CaSnO3 [Cmcm] | G0W0 from r2SCAN | calculated band gap by G0W0: 4.99 eV; vs experiment: CaSnO3 (perovskite, Pnma): optical gap 4.44 eV